Simulation summary

Q: What does r2SCAN give for Ca4PdAg3 (space group P4/mmm)?
A: The colour CIELAB (L*) is 87, the colour CIELAB (a*) is -3, the colour CIELAB (b*) is 14 and the colour CIELAB (C*) is 14.